Computed values

DFT-r2SCAN gives orthorhombic MoPt₂GeSi₂ in Pmc2₁, No. 26 an energy above hull of 5 meV/atom, a cohesive energy of 5.59 eV/atom, a states at Fermi level of 0.20 per eV per atom, an unenhanced Sommerfeld coefficient of 2.82 mJ/(mol K²), a density of 11.23 g/cm³ and a formation energy with spin-orbit coupling of -0.533 eV/atom.
DFT-r2SCAN predicts that orthorhombic Mg₃Pd₂Cu in Cmmm, No. 65 has an energy above hull of 25 meV/atom, a cohesive energy of 3.37 eV/atom, a states at Fermi level of 0.33 per eV per atom, an unenhanced Sommerfeld coefficient of 4.68 mJ/(mol K²) and a density of 6.20 g/cm³.
DFT-r2SCAN predicts that Ba3TmRu2O9 in P63/mmc has an isochoric heat capacity (50 K) of 72 J/(mol K), an isochoric heat capacity (100 K) of 158 J/(mol K), an isochoric heat capacity (200 K) of 258 J/(mol K), an isochoric heat capacity (298 K) of 306 J/(mol K), an isochoric heat capacity (600 K) of 354 J/(mol K) and an isochoric heat capacity (1000 K) of 366 J/(mol K).
PBEsol+DMFT gives orthorhombic Y₂PdSn in Amm2, No. 38 an electronic heat capacity coefficient γ of 5.628 mJ/(mol K²).
DFT-r2SCAN gives rhombohedral Y₅CN₄ in R-3m, No. 166 an energy above hull of 93 meV/atom, a cohesive energy of 6.30 eV/atom, a states at Fermi level of 0.16 per eV per atom, an unenhanced Sommerfeld coefficient of 3.7 mJ/(mol K²) and a density of 5.66 g/cm³.
r²SCAN+rVV10 predicts that monoclinic CrSb₂S₆ in C2/m, No. 12 has an energy above hull of 57 meV/atom, a cohesive energy of 3.52 eV/atom, a states at Fermi level of 0.26 per eV per atom, an unenhanced Sommerfeld coefficient of 5.49 mJ/(mol K²), a density of 4.13 g/cm³ and a formation energy with spin-orbit coupling of -0.421 eV/atom.
PBEsol+DMFT predicts that tetragonal RuNi₂Ga in P4/mmm, No. 123 has an electronic heat capacity coefficient γ of 20.708 mJ/(mol K²).
r²SCAN+U predicts that trigonal ZnCoIrO₆ in P-31c, No. 163 has a vibrational entropy (50 K) of 9.0 J/(mol K), a vibrational entropy (100 K) of 36.0 J/(mol K), a vibrational entropy (200 K) of 99.0 J/(mol K), a vibrational entropy (298 K) of 157.5 J/(mol K), a vibrational entropy (600 K) of 289.8 J/(mol K) and a vibrational entropy (1000 K) of 397.8 J/(mol K).